First-principles data

Mo₂TeSe₂S (P3m1) by r²SCAN+SOC (remark: The undoped crystal's own electrons and holes change the coefficient by 10 μV/K or more up to 10²⁰ per cm³ at 300 K, up to 10²⁰ at 600 K and up to 10²¹ at 900 K, and the second set's often at heavier doping and lower temperature too. Those values hang on the overlap, and on giving electrons and holes the same relaxation time. r2SCAN can close a real gap. HSE06 gives these bands no gap) -> ratio of electrical conductivity to relaxation time at room temperature without doping 5.3 ×10¹⁸ per Ω m s, ratio of electrical conductivity to relaxation time at 600 K without doping 7.4 ×10¹⁸ per Ω m s, ratio of electrical conductivity to relaxation time at 900 K without doping 9.4 ×10¹⁸ per Ω m s
TaNb2Cr2Mo (Cmmm), +2.4% biaxial strain in the (010) plane by r²SCAN -> lowest q = 0 optical phonon frequency ν_opt (minus sign if imaginary) 56.31 1/cm